DFT results

Q: What does DFT-r2SCAN give for Ti₇N₈ (R-3m)?
A: The cell volume (hexagonal axes, 45 atoms) is 427.1 Å³.

Task: estimate the r²SCAN+U result for Mg₆ZnCrO₈ (P4/mmm).
Answer: cell volume (Z = 1) 152.5 Å³ and volume per atom 9.530 Å³

Q: What does r²SCAN+U give for MoO₃ (P6₃cm)?
A: The unit cell volume is 366.5 Å³, the number of formula units Z is 6 and the volume per atom is 15.27 Å³.

Q: What does GFN1-xTB (tight binding) give for Al₆P₅As (P3m1)?
A: The cell volume (Z = 1) is 257.7 Å³ and the volume per atom is 21.47 Å³.

Q: What does PET-OMAD-S (machine-learned potential) give for Co2Si3Ge (Pn-3m)?
A: The cell volume (12 atoms) is 155.0 Å³ and the volume per atom is 12.92 Å³.

Task: estimate the HSE06+D3(BJ) result for PdSnS₄ (C2/m).
Answer: unit-cell volume (Z = 2) 233.3 Å³

Q: What does r²SCAN+rVV10 give for CdInSbTe (R3m)?
A: The cell volume (hexagonal axes) is 421.4 Å³, the number of atoms in the cell is 12 and the volume per atom is 35.12 Å³.

Q: What does DFT-r2SCAN give for Hf₆CoSb₂ (P-62m)?
A: The cell volume (9 atoms) is 182.8 Å³.

Task: estimate the DFT-PBEsol result for Cs2BaClI3 (Immm).
Answer: unit cell volume (14 atoms) 751.5 Å³ and volume per atom 53.68 Å³

Q: What does PET-OMat-S (machine-learned potential) give for La₄MnFe₃Si₄ (P-4m2)?
A: The unit cell volume is 245.8 Å³, the number of formula units Z is 1 and the volume per atom is 20.48 Å³.

Task: estimate the GFN1-xTB (tight binding) result for B₄N₂PAs (R3m).
Answer: cell volume (hexagonal axes) 222.6 Å³, number of atoms in the cell 24 and volume per atom 9.276 Å³

Task: estimate the DFT-r2SCAN result for Fe₂PdPt₆ (C2/m).
Answer: unit cell volume 264.8 Å³ and number of atoms in the cell 18

Task: estimate the DFT-r2SCAN result for CdAs₂ (P4₃2₁2).
Answer: volume of the unit cell 658.9 Å³ and number of formula units Z 8

Q: What does DFT-PBEsol give for ordered In₀.₅Al₀.₅S (Cc)?
A: The cell volume (16 atoms) is 368.3 Å³ and the volume per atom is 23.02 Å³.

Q: What does DFT-HSE06 give for K₂RbTlCd₂Si₂S₈ (P222)?
A: The conventional cell volume is 405.4 Å³ and the number of atoms in the cell is 16.

Q: What does DFT-PBE give for FeCrF₆ (R-3)?
A: The unit cell volume (hexagonal axes) is 314.4 Å³ and the number of formula units Z is 3.

Task: estimate the DFT-PBE result for ScPS₄ (I-4).
Answer: conventional cell volume (Z = 2) 307.4 Å³

Q: What does PET-OMAD-S (machine-learned potential) give for LiCu₃SSe (P3m1)?
A: The volume of the unit cell (Z = 1) is 118.0 Å³ and the volume per atom is 19.66 Å³.

Q: What does DFT-r2SCAN give for TaOsC (P3)?
A: The unit-cell volume (Z = 36) is 1313 Å³.

Q: What does PET-OMat-S (machine-learned potential) give for SrSnTeO₆ (P312)?
A: The unit-cell volume (Z = 1) is 136.4 Å³.

Q: What does DFT-r2SCAN give for Rb₃RhH₆ (Fm-3m)?
A: The conventional cell volume (Z = 4) is 657.4 Å³ and the volume per atom is 16.43 Å³.

Q: What does DFT-PBEsol give for CaTlAlS4 (Cmcm)?
A: The unit cell volume (Z = 4) is 674.9 Å³.

Q: What does PET-OMAD-S (machine-learned potential) give for GaInN₂ (R-3m)?
A: The unit-cell volume (hexagonal axes) is 132.1 Å³ and the number of formula units Z is 3.

Q: What does rSCAN give for wurtzite CdS (P63mc)?
A: The unit cell volume is 101.7 Å³ and the number of formula units Z is 2.